DFT results

C11H19NO8 (P21) | r2SCAN+rVV10 | electron density-of-states effective mass 14 m0 | CB effective density of states at 300 K 1.3e+21 per cm³ | energy separation to the next conduction band 0.00 eV | m_h* 47 m0 | hole DOS effective mass 16 m0 | N_V (300 K) 1.5e+21 per cm³
InPd3 (Pm-3m), uniaxial strain ε = -0.8% along [111] | HSE06 | calculated VBM–CBM gap 0.00 eV
weberite-type Ca2O7Sb2, temperature: 300, mass of: Ca, mass: 207.2 | Boltzmann equation in the hybrid HSE06, with Ca's mass set to 207.2 | proportion of lattice thermal conductivity due to interband phonon tunnelling at 300 K (Boltzmann transport, HSE06, modified mass for one element) 30.00 % | 4ph share of the total scattering rate of heat-carrying phonons at 300 K (HSE06 phonon BTE, mass substitution on one element) 20.0 % | κ_L-weighted median phonon MFP at 300 K (HSE06 BTE, one element's atomic mass modified) 1.8 nm | lattice thermal conductivity along the a axis at 300 K from the Boltzmann transport equation using HSE06, with the mass of one element altered 1.69 W/m-K | κ_ph,b (300 K, HSE06 BTE, modified mass for one atomic species) 1.96 W/m-K | c-axis κ_L at 300 K (HSE06, phonon BTE, one element's mass modified) 1.50 W/m-K
Pd6TaV (P4/mmm) | r2SCAN | unscreened plasma frequency 2.49 eV | root-mean-square Fermi velocity 3.28 ×10⁵ m/s | product of resistivity and mean free path 28.9 ×10⁻¹⁶ Ω m² | minimum unscreened plasma frequency 2.11 eV | maximum plasma energy ħω_p 3.12 eV | product of bulk resistivity and mean free path (ρ_0λ) along the optimal axis 17.7 ×10⁻¹⁶ Ω m²
trigonal AgScSe2(10-12) with a fcc Al(100) overlayer | r2SCAN+rVV10 | minimum interfacial distance 2.58 Å | interfacial dipole -0.245 eV
B10Rh14Sr5 (Fmmm) | r2SCAN | calculated VBM–CBM gap 0.00 eV
AlAuSe4Si (I-4) | HSE06 | E_f -0.56 eV per atom
MgO2Zn (P3m1) | MACE-MPA-0 (machine-learned potential) | E_f -2.17 eV per atom
Pt2ScY (P4/mmm) | r2SCAN | imaginary part of the dielectric constant due to interband transitions at 0.5 eV 26 | imaginary part of the dielectric constant due to interband transitions at 0.75 eV 8.2 | imaginary part of the dielectric constant due to interband transitions at 1 eV 5.6 | imaginary part of the dielectric constant due to interband transitions at 1.25 eV 8.2 | imaginary part of the dielectric constant due to interband transitions at 1.5 eV 12 | imaginary part of the dielectric constant due to interband transitions at 2 eV 8.1
In2ScY (P4/mmm) | r2SCAN | N(E_F) 0.60 per eV per atom
C28H32MnN10O8 (P-1) | r2SCAN+rVV10 | E_f -0.19 eV per atom
Ta3B2As (P63/mmc) | PBEsol | density of states N(E) averaged over approximately E_F ± 0.4 eV 0.218 states/eV per atom